Calculated properties

1. In$_2$MgTe$_4$ [R-3m, no. 166]: r²SCAN+rVV10 isochoric heat capacity (50 K) 85.4 J/(mol K), isochoric heat capacity (100 K) 135.1 J/(mol K), isochoric heat capacity (200 K) 162.4 J/(mol K), isochoric heat capacity (298 K) 168.7 J/(mol K), isochoric heat capacity (600 K) 172.9 J/(mol K), isochoric heat capacity (1000 K) 174.3 J/(mol K)
2. amorphous Al82Hf18 oxide: r²SCAN+rVV10 (remark: a learned potential made the glass) vibrational entropy at 300 K 1.73 k_B per atom, zero-point energy 86.6 meV/atom
3. AuCu2GaS4 [I-42m], -1% biaxial strain in the (001) plane: PBEsol+DMFT electronic heat capacity coefficient γ 17.408 mJ/(mol K²)
4. Sn$_2$AuCo$_3$, (10-10) slab, approximately 11 Å thick, indexed in the unit cell of the ordered structure: PBEsol+DMFT electronic heat capacity coefficient γ 43.440 mJ/(mol K²)